DFT-r2SCAN predicts that Bi6GaNb3O18 (space group P1, No. 1) has a zz component of the Ga electric-field-gradient tensor in its principal axis system of -4.46 ×10²¹ V/m², an asymmetry parameter of the electric field gradient at Ga of 0.82, a Ga NQCC (absolute value) of 18.5 MHz and a highest Ga NQR frequency of 10.2 MHz.

DFT-r2SCAN predicts that NiRhZnGe (space group I-4m2, No. 119) has a zz component of the Zn electric-field-gradient tensor in its principal axis system of -3.18 ×10²¹ V/m², an asymmetry parameter of the electric field gradient at Zn of 0.00, a Zn NQCC (absolute value) of 9.38 MHz, a highest Zn NQR frequency of 2.81 MHz, a zz component of the Ge electric-field-gradient tensor in its principal axis system of -4.02 ×10²¹ V/m² and an asymmetry parameter of the electric field gradient at Ge of 0.00.

DFT-r2SCAN predicts that FeTi5N6 (space group C2/m) has a zz component of the Fe electric-field-gradient tensor in its principal axis system of -2.04 ×10²¹ V/m² and an asymmetry parameter of the electric field gradient at Fe of 0.12.

DFT-r2SCAN gives LaAu3Ga3 (space group Pmmn, No. 59) a zz component of the La electric-field-gradient tensor in its principal axis system of -5.45 ×10²¹ V/m², an asymmetry parameter of the electric field gradient at La of 0.18, a La NQCC (absolute value) of 27.2 MHz and a highest La NQR frequency of 5.80 MHz.

DFT-r2SCAN gives LaCoNiSi2 (space group I-4m2, No. 119) a zz component of the Si electric-field-gradient tensor in its principal axis system of 3.28 ×10²¹ V/m² and an asymmetry parameter of the electric field gradient at Si of 0.07.

DFT-r2SCAN gives Hf4CuSi (space group P4/mcc) a zz component of the Hf electric-field-gradient tensor in its principal axis system of 10.8 ×10²¹ V/m², an asymmetry parameter of the electric field gradient at Hf of 0.30, a Hf NQCC (absolute value) of 881 MHz, a highest Hf NQR frequency of 187 MHz, a zz component of the Cu electric-field-gradient tensor in its principal axis system of 3.13 ×10²¹ V/m² and an asymmetry parameter of the electric field gradient at Cu of 0.00.

DFT-r2SCAN gives Sc4FeGa12 (space group Im-3m) a zz component of the Sc electric-field-gradient tensor in its principal axis system of 1.38 ×10²¹ V/m², an asymmetry parameter of the electric field gradient at Sc of 0.00, a Sc NQCC (absolute value) of 7.36 MHz, a highest Sc NQR frequency of 1.58 MHz and a zz component of the Fe electric-field-gradient tensor in its principal axis system of 0.00 ×10²¹ V/m².

DFT-r2SCAN predicts that Ba2PdZn5 (space group Cmcm, No. 63) has a zz component of the Pd electric-field-gradient tensor in its principal axis system of 8.60 ×10²¹ V/m², an asymmetry parameter of the electric field gradient at Pd of 0.07, a Pd NQCC (absolute value) of 137 MHz and a highest Pd NQR frequency of 41.1 MHz.

DFT-r2SCAN predicts that AgBO2 (space group C2/m) has a zz component of the Ag electric-field-gradient tensor in its principal axis system of -14.1 ×10²¹ V/m², an asymmetry parameter of the electric field gradient at Ag of 0.91, a zz component of the B electric-field-gradient tensor in its principal axis system of 0.085 ×10²¹ V/m², an asymmetry parameter of the electric field gradient at B of 0.36, a B NQCC (absolute value) of 0.083 MHz and a highest B NQR frequency of 0.043 MHz.

DFT-r2SCAN predicts that Zr2Rh3Zn2 (space group C2/m, No. 12) has a zz component of the Zr electric-field-gradient tensor in its principal axis system of 7.00 ×10²¹ V/m², an asymmetry parameter of the electric field gradient at Zr of 0.20, a Zr NQCC (absolute value) of 29.8 MHz, a highest Zr NQR frequency of 8.87 MHz, a zz component of the Zn electric-field-gradient tensor in its principal axis system of -5.70 ×10²¹ V/m² and an asymmetry parameter of the electric field gradient at Zn of 0.49.

DFT-r2SCAN gives Sc3Co4Al (space group Pmmm, No. 47) a zz component of the Al electric-field-gradient tensor in its principal axis system of 1.42 ×10²¹ V/m², an asymmetry parameter of the electric field gradient at Al of 0.51, an Al NQCC (absolute value) of 5.03 MHz and a highest Al NQR frequency of 1.44 MHz.

r2SCAN+rVV10 predicts that Ba2GaAsO (space group P21/m, No. 11) has a zz component of the Ga electric-field-gradient tensor in its principal axis system of -10.9 ×10²¹ V/m², an asymmetry parameter of the electric field gradient at Ga of 0.21, a Ga NQCC (absolute value) of 44.9 MHz, a highest Ga NQR frequency of 22.6 MHz, a zz component of the As electric-field-gradient tensor in its principal axis system of -11.9 ×10²¹ V/m² and an asymmetry parameter of the electric field gradient at As of 0.62.

DFT-r2SCAN predicts that YMg2ZrAu4 (space group P4/mmm) has a zz component of the Y electric-field-gradient tensor in its principal axis system of -0.08 ×10²¹ V/m², an asymmetry parameter of the electric field gradient at Y of 0.00, a zz component of the Zr electric-field-gradient tensor in its principal axis system of -0.23 ×10²¹ V/m², an asymmetry parameter of the electric field gradient at Zr of 0.00, a Zr NQCC (absolute value) of 0.993 MHz and a highest Zr NQR frequency of 0.298 MHz.

DFT-r2SCAN predicts that Mg5Ga (space group Cmmm) has a zz component of the Ga electric-field-gradient tensor in its principal axis system of 1.52 ×10²¹ V/m², an asymmetry parameter of the electric field gradient at Ga of 0.38, a Ga NQCC (absolute value) of 6.30 MHz and a highest Ga NQR frequency of 3.23 MHz.

DFT-r2SCAN gives Cu2FeSiSe4 (space group I-42m, No. 121) a zz component of the Si electric-field-gradient tensor in its principal axis system of 0.24 ×10²¹ V/m², an asymmetry parameter of the electric field gradient at Si of 0.06, a zz component of the Se electric-field-gradient tensor in its principal axis system of 23.9 ×10²¹ V/m² and an asymmetry parameter of the electric field gradient at Se of 0.09.

DFT-r2SCAN gives AgGa6 (space group P4/mmm, No. 123) a zz component of the Ag electric-field-gradient tensor in its principal axis system of -0.02 ×10²¹ V/m².

r2SCAN+U gives Ba4La2Cu6O13 (space group Fmmm, No. 69) a zz component of the Ba electric-field-gradient tensor in its principal axis system of 9.58 ×10²¹ V/m², an asymmetry parameter of the electric field gradient at Ba of 0.51, a Ba NQCC (absolute value) of 54.7 MHz, a highest Ba NQR frequency of 28.5 MHz, a zz component of the La electric-field-gradient tensor in its principal axis system of -10.9 ×10²¹ V/m² and an asymmetry parameter of the electric field gradient at La of 0.20.

DFT-r2SCAN predicts that Bi3SnO7 (space group C2221, No. 20) has a zz component of the Sn electric-field-gradient tensor in its principal axis system of 3.65 ×10²¹ V/m² and an asymmetry parameter of the electric field gradient at Sn of 0.83.

DFT-r2SCAN gives Ba4Rh3NbO12 (space group R-3m, No. 166) a zz component of the Nb electric-field-gradient tensor in its principal axis system of 2.22 ×10²¹ V/m², an asymmetry parameter of the electric field gradient at Nb of 0.00, a Nb NQCC (absolute value) of 17.2 MHz and a highest Nb NQR frequency of 2.87 MHz.

DFT-r2SCAN gives NaZn5 (space group P6/mmm, No. 191) a zz component of the Na electric-field-gradient tensor in its principal axis system of 0.36 ×10²¹ V/m², an asymmetry parameter of the electric field gradient at Na of 0.00, a Na NQCC (absolute value) of 0.911 MHz and a highest Na NQR frequency of 0.456 MHz.

r2SCAN+rVV10 predicts that YCuSnTe3 (space group Pnma, No. 62) has a zz component of the Sn electric-field-gradient tensor in its principal axis system of 3.33 ×10²¹ V/m² and an asymmetry parameter of the electric field gradient at Sn of 0.56.

r2SCAN+rVV10 gives C5H7N3O2S (space group P21/c, No. 14) a zz component of the S electric-field-gradient tensor in its principal axis system of 22.5 ×10²¹ V/m², an asymmetry parameter of the electric field gradient at S of 0.35, a S NQCC (absolute value) of 37.7 MHz and a highest S NQR frequency of 19.2 MHz.

r2SCAN+U predicts that Sr2CoO3Cl (space group P21/m, No. 11) has a zz component of the Co electric-field-gradient tensor in its principal axis system of 19.2 ×10²¹ V/m², an asymmetry parameter of the electric field gradient at Co of 0.04, a Co NQCC (absolute value) of 195 MHz, a highest Co NQR frequency of 41.9 MHz, a zz component of the Cl electric-field-gradient tensor in its principal axis system of -0.54 ×10²¹ V/m² and an asymmetry parameter of the electric field gradient at Cl of 0.24.

DFT-r2SCAN predicts that TlOs(SO4)2 (space group C2/m, No. 12) has a zz component of the Tl electric-field-gradient tensor in its principal axis system of -6.52 ×10²¹ V/m², an asymmetry parameter of the electric field gradient at Tl of 0.53, a zz component of the S electric-field-gradient tensor in its principal axis system of -2.86 ×10²¹ V/m², a S NQCC (absolute value) of 4.81 MHz and a highest S NQR frequency of 2.41 MHz.